r2SCAN + spin-orbit coupling run on half-Heusler TiPtGe (F-43m), holes (remark: The undoped crystal's own electrons and holes change the coefficient by 10 μV/K or more up to 10¹⁹ per cm³ at 900 K, and the second set's often at heavier doping and lower temperature too. Those values hang on the gap, and on giving electrons and holes the same relaxation time) finished: Seebeck coefficient at 900 K (doping 1e+18 per cm³) = 264 μV/K, Seebeck coefficient at 900 K (doping 1e+19 per cm³) = 530 μV/K, Seebeck coefficient at 900 K (doping 1e+20 per cm³) = 350 μV/K, Seebeck coefficient at 900 K (doping 1e+21 per cm³) = 172 μV/K
DFT (LDA) run on Bi2TeI (R-3m), biaxial ε∥ = -1.6%, (0001) plane (remark: doubtful: the gap is so narrow that the bands may be crossed or inverted) finished: calculated smallest direct gap = 0.035 eV